DFT results

[r2SCAN] Cs4PbO4 [No. 2]: cell volume = 482.2 Å³, number of atoms in the cell = 18
[r2SCAN] Ba4Sr3IClF12 [P-6]: cell volume = 397.1 Å³, number of atoms in the cell = 21
[r2SCAN] Cs3KSc2In2O8 [No. 12]: cell volume = 517.9 Å³, number of atoms in the cell = 32
[PBEsol] RuCoNiSi6 [Imm2]: cell volume = 240.5 Å³, number of formula units Z = 2, volume per atom = 13.36 Å³
[LDA] MoSSe [No. 186]: cell volume (Z = 2) = 108.1 Å³, volume per atom = 18.01 Å³
[r2SCAN] MgCdZn2Te4 [No. 121]: cell volume = 503.2 Å³, number of formula units Z = 2
[PBEsol] hexagonal lithium iodate: cell volume (10 atoms) = 129.0 Å³
[r2SCAN+rVV10] SrAg2SeS [No. 108]: cell volume (20 atoms) = 503.6 Å³